First-principles data

Hg–O defect in Ga$_{20}$In$_{16}$N$_{36}$ (thickness 800 nm, doping 4e17 cm⁻³) / VASP (PBE+U) / log10 SRH carrier lifetime: -4.28 s / OCV: 1.44 V / photovoltaic efficiency: 20.8 % / log10 of the dark current per unit area: -28.5 A/cm²
Cd$_3$Se$_2$Te (P$\bar{3}$m1) / AM05 (remark: doubtful: it includes the strain energy of another functional's geometry) / formation energy from the elements: -0.40 eV atom⁻¹
Li2Lu2FeO5 (P21/m) / DFT-r2SCAN (remark: the magnetic order is undecided) / maximum on-site magnetic moment: 3.29 μB / magnetisation μ$_{0M}$: 0.00 T / lowest energy among non-FM spin configurations, referenced to FM: -1 meV per magnetic atom
Ga$_2$Al$_2$SiO$_8$ (C2/m) / PBE+D3 / volume per atom: 10.1 Å^3/atom
Ba$_2$BiCl (R$\bar{3}$m), gap: own, wavelength: 2000, thickness: 500 / r2SCAN+rVV10 with independent particles and r2SCAN+rVV10's gap / electronic contribution to the relative permittivity at the independent-particle level: 7.74
Ta$_4$CoRu$_2$Os (I4/mmm) / DFT-r2SCAN / mass density: 15.67 g/cc / E$_{coh}$: 7.47 eV atom⁻¹ / N(E$_F$): 0.68 per eV per atom
γ-MoC (P-6m2) / DFT-PBEsol / Debye temperature from elastic constants: 821.5 K [measured: MoC (phase not stated): Debye temperature = 620 K]
Mg2CdZnS4 (P3m1) / RPBE / calculated minimum direct band gap: 2.219 eV
ScAg$_2$Al(110) slab (Fm$\bar{3}$m), 6.9 Å thick layer / DFT-PBEsol / E$_{surf}$: 1.34 J m⁻²
Ba2PdO2Cl2 (I4/mmm) / DFT-r2SCAN / formation energy from the elements: -2.27 eV atom⁻¹
CaCu5-type LaNi$_5$ / DFT-r2SCAN / net spin moment: 0.30 Bohr magnetons per atom
CeAc$_2$O$_4$F$_2$ (P$\bar{3}$m1) / r2SCAN+rVV10 / net spin moment: 0.00 Bohr magnetons per atom
NaAlBr$_4$ (I4$_1$/a) / r2SCAN+rVV10 / min. optical phonon freq.: 34 cm^-1 / top of the phonon spectrum at Γ with the LO–TO correction applied: 427 cm^-1 / vibrational frequency of sodium moving in phase with its own copies: 108 cm^-1
ordered Ta$_{0.5}$Nb$_{0.5}$N (P$\bar{6}$m2), (1,1) superlattice / DFT-PBEsol / formation energy from the elements: -1.33 eV atom⁻¹
YMgGeCl (P3m1) / DFT-r2SCAN / mass density: 3.55 g/cc / E$_{coh}$: 3.99 eV atom⁻¹
TlI, freestanding sheet / DFT (LDA) (remark: without LO-TO splitting) / ω$_{max}$(Γ): 94 cm^-1
NpOsB$_4$ (Cmmm) / the Hubbard-I limit (on PBEsol, with multiplets scaled as the lanthanides' are) / f-ion valence in the Hubbard-I approximation: 3 / valence-band-to-f charge-transfer energy in the Hubbard-I approximation: 4.1 eV
Th$_2$Sn (P6$_3$/mmc) / DFT-r2SCAN / shear modulus G: 38 GPa / elastic modulus: 98 GPa
rocksalt ScS (Fm$\bar{3}$m), at a pressure of 5 GPa / DFT-PBEsol / DOS near E$_F$ (about ±0.2 eV): 0.475 states/eV per atom / avg. Fermi velocity v$_F$: 7.859 10⁵ m/s / arithmetic mean of the Voigt and Reuss shear moduli: 66.95 GPa / modulus of elasticity (Hill average): 171.8 GPa / C$_{11}$: 327.4 GPa / C$_{12}$: 33.93 GPa
HfMoVC$_2$ (R3m) / DFT-PBEsol (remark: without LO-TO splitting) / ω$_{max}$(Γ): 674 cm^-1
cubic Sm-Au-In compound SmAu4In (F-43m) / DFT-r2SCAN / volume per atom: 20.5 Å^3/atom
LiCaF3 (Pm-3m) / PET-MAD-S 1.6 (machine-learned potential) / lowest optical phonon frequency at Γ (imaginary shown as negative): 30.81 cm^-1
LaCuH (P4/mmm) / DFT-r2SCAN / volume per atom: 16.6 Å^3/atom
ordered Mg$_{0.5}$Zn$_{0.5}$O (P$\bar{6}$m2), uniaxially strained by +1% along [1$\bar{1}$00] / rigid-ion Morse (force field) (remark: without LO-TO splitting) / ω$_{max}$(Γ): 632 cm^-1